First-principles data

Q: What does r2SCAN meta-GGA give for ZnTa4In5 in P4/mmm (at the lattice parameters of ZnZr4In5)?
A: The mean distance to the nearest neighbour is 3.053 Å and the mean distance from the Ta site to its 12 nearest neighbours is 3.114 Å.